First-principles data

RaH2 in P63/mmc was studied in r2SCAN shifted to the HSE06 gap, where its n⊥c (λ = 589 nm) equals 2.16 and its index of refraction along c at a wavelength of 589 nm equals 2.11.
Sc2H2Br3Cl in P3m1 was studied in r2SCAN+rVV10 shifted to the HSE06 gap, where its n⊥c (λ = 589 nm) equals 2.37 and its index of refraction along c at a wavelength of 589 nm equals 2.21.